At the r²SCAN level, YSc5 (space group R32) shows an energy above the hull (EAH) of 28 meV atom⁻¹, a crystal binding energy relative to isolated atoms of 4.02 eV per atom, a density of states at the Fermi level of 0.84 per eV per atom, a bare electronic specific heat coefficient γ of 11.88 mJ/(mol K²) and a density of 3.29 g/cc.